GW (G₀W₀@r²SCAN) run on tetragonal Br6 Rb2 Zr1 (I4/m, tetragonal) finished: calculated bandgap energy = 5.13 eV
PET-OMat-S (machine-learned potential) run on tetragonal K1 La1 O6 Ti2 (I-42m, tetragonal), (001) biaxial strain, ε = +1.6% finished: ΔE vs. the undeformed cell = 5.585 meV/atom, mean in-plane stress σ∥ (positive = tensile) = 4.495 GPa
HSE06 run on H2Si2O3 (Fdd2) finished: calculated bandgap energy = 8.40 eV
GGA-PBEsol run on w-BN (P63mc), (11-20) surface, 12.7 Å film finished: average nearest-neighbor distance ⟨dNN⟩ = 1.521 Å, slab thickness d between the centres of the outermost atoms = 11.36 Å, shortest interatomic distance d_min = 1.414 Å
r²SCAN run on monoclinic Cu1 Mo1 O6 Pb2 (C2/c, monoclinic) finished: total magnetic moment per atom = 0.00 μ_B/atom
LDA run on tetragonal Be1 H2 (P42/mnm, tetragonal) (remark: without LO-TO splitting) finished: highest optical phonon frequency at Γ = 1771 cm-1
PET-MAD-S 1.6 (machine-learned potential) run on InAlSb2 (P-4m2), -1.5% biaxial strain in the (001) plane finished: ΔE vs. the undeformed cell = 2.888 meV/atom, mean in-plane stress σ∥ (positive = tensile) = -0.969 GPa
PBE+D3(BJ) run on hexagonal Ag1 Ga1 S1 Se1 (P-6m2, hexagonal) finished: E_form = -0.10 eV atom⁻¹